{"formula": "monoclinic MnCaBr4Cl2", "sg": "C2", "xc": "TASK", "calculated band gap [eV]": 0.57}
{"formula": "anti-CdI2-type Ta2C", "case": "under +1.12% shear between [1-100] and [0001]", "xc": "r2SCAN", "remark": "doubtful", "Fermi velocity averaged over the Fermi surface [10⁵ m/s]": 4.575}
{"formula": "orthorhombic CdAg2SiS4", "sg": "Pmn2_1", "case": "neutral Cd vacancy, Cd-rich growth conditions", "xc": "r2SCAN", "ΔEf [eV]": 2.91}
{"formula": "trigonal Pt2HgSe3", "sg": "P-3m1", "xc": "r2SCAN", "remark": "metallic, and in good metals electrons carry most of the heat", "B/G ratio": 2.71, "longitudinal elastic wave velocity (vl) [km s⁻¹]": 2.95, "transverse acoustic velocity [km s⁻¹]": 1.47, "vm [km s⁻¹]": 1.64, "ΘD [K]": 176, "κph,min [W/mK]": 0.42}
{"formula": "Ti3.75Sc1.25Si3", "sg": "P6_3/mcm", "case": "random alloy", "xc": "r2SCAN", "enthalpy of formation [eV/atom]": -0.76}
{"formula": "RhPt6Au", "sg": "C2/m", "xc": "r2SCAN", "Vzz at the Rh nucleus [×10²¹ V/m²]": -0.76}
{"formula": "orthorhombic Pt3Fe2V3", "sg": "Immm", "xc": "r2SCAN", "imaginary dielectric function ε2 (interband only) at 0.5 eV": 68, "imaginary dielectric function ε2 (interband only) at 0.75 eV": 51, "imaginary dielectric function ε2 (interband only) at 1 eV": 35, "imaginary dielectric function ε2 (interband only) at 1.25 eV": 33, "imaginary dielectric function ε2 (interband only) at 1.5 eV": 28, "imaginary dielectric function ε2 (interband only) at 2 eV": 29}
{"formula": "Sc3Pd", "sg": "Immm", "xc": "r2SCAN", "D(E) averaged from about 0.4 eV below to about 0.4 eV above EF [states/eV per atom]": 0.965, "highest Gamma-point phonon wavenumber of the calculated cell [cm^-1]": 239.8}